Simulation summary

1. Pt3O8 in R-3: vdW-DF2 volume of the unit cell (hexagonal axes, 33 atoms) 384.1 Å³
2. orthorhombic YIn3N4 in Cmmm: MACE-MPA-0 (machine-learned potential) volume of the unit cell (Z = 2) 215.7 Å³, volume per atom 13.48 Å³
3. monoclinic CsAuSiS3 in C2/m: r²SCAN+rVV10 volume of the unit cell 671.3 Å³, number of formula units Z 4
4. orthorhombic YNiGe3 in Cmmm: PBE volume of the unit cell 365.0 Å³, number of atoms in the cell 20, volume per atom 18.25 Å³
5. Pt2Al3 in P-3m1: WC volume of the unit cell 80.87 Å³, number of formula units Z 1, volume per atom 16.17 Å³
6. hexagonal Li3B2C6 in P6/mmm: r2SCAN volume of the unit cell (11 atoms) 84.70 Å³
7. Heusler Ni2TiSn: PET-OMat (a learned potential that was trained on PBE), at its own relaxed structure and not DFT's volume of the unit cell (Z = 4) 228.5 Å³
8. CaHOF in Pmn21: r2SCAN volume of the unit cell 97.09 Å³, number of formula units Z 2, volume per atom 12.14 Å³
9. rhombohedral Zr5C2P3 in R-3m: PBEsol volume of the unit cell (hexagonal axes) 473.3 Å³, number of atoms in the cell 30
10. tetragonal Cu4BP in P4/mmm: PBEsol volume of the unit cell (6 atoms) 70.29 Å³
11. rhombohedral Ge6TiTe8 in R-3: r²SCAN+rVV10 volume of the unit cell (hexagonal axes, Z = 3) 1382 Å³
12. Mg2La2Ag3AuGa2 in C2: TM (remark: doubtful: the cell isn't fully relaxed) volume of the unit cell 433.3 Å³, number of atoms in the cell 20
13. monoclinic Mg2ZnS3 in Cc: r²SCAN+rVV10 volume of the unit cell 512.9 Å³, number of atoms in the cell 24
14. SnSiO4 in Pmmm: LDA+U volume of the unit cell 120.6 Å³, number of formula units Z 2
15. rhombohedral CoIr3Sb4S4 in R3: HSE06 volume of the unit cell (hexagonal axes, Z = 3) 644.1 Å³, volume per atom 17.89 Å³
16. tetragonal CuF in I4/mmm: r²SCAN+D3(BJ) volume of the unit cell 91.53 Å³, number of formula units Z 4
17. monoclinic WO3 in P21/c: PET-OMat-S (machine-learned potential) (remark: doubtful: the cell isn't fully relaxed) volume of the unit cell (32 atoms) 459.1 Å³
18. orthorhombic YMoNi11 in Imm2: PBE volume of the unit cell (26 atoms) 320.6 Å³
19. orthorhombic ScCoZn in Imma: PBEsol volume of the unit cell 171.6 Å³, number of atoms in the cell 12
20. monoclinic MnAlW2O8 in Pc: r²SCAN+U volume of the unit cell 256.6 Å³, number of formula units Z 2
21. trigonal Na2Li4Br3Cl3 in P3m1: r2SCAN volume of the unit cell (12 atoms) 284.8 Å³
22. rhombohedral Ga2AlBP4 in R3m: HSE06 volume of the unit cell (hexagonal axes) 436.7 Å³, number of formula units Z 3
23. tetragonal BaSr3S4 in P4/mmm: PET-OMAD-S (machine-learned potential) volume of the unit cell 224.5 Å³, number of formula units Z 1
24. hexagonal AlB5N6 in P-62m: PBE+D3(BJ) volume of the unit cell (12 atoms) 114.0 Å³
25. cubic V3Co in Pm-3n: MEAM (force field) volume of the unit cell 103.4 Å³, number of formula units Z 2
26. monoclinic BaMoP2O8 in C2/m: MACE-MPA-0 (machine-learned potential) volume of the unit cell 359.7 Å³, number of atoms in the cell 24
27. orthorhombic SrPtSn2 in Cmcm: r2SCAN volume of the unit cell (Z = 4) 421.1 Å³
28. monoclinic RbNbMo2Te3 in P2_1/m: PBE volume of the unit cell (14 atoms) 421.7 Å³, volume per atom 30.12 Å³
29. Y2NiPtBi2 in Pm: r2SCAN volume of the unit cell 571.7 Å³, number of formula units Z 4
30. cubic CoBe3 in Pm-3m: r2SCAN volume of the unit cell 33.40 Å³, number of formula units Z 1
31. orthorhombic Ti3Sn in Cmcm: r2SCAN volume of the unit cell (16 atoms) 288.2 Å³
32. monoclinic LiTaO3 in C2/m: PBEsol volume of the unit cell (Z = 8) 478.9 Å³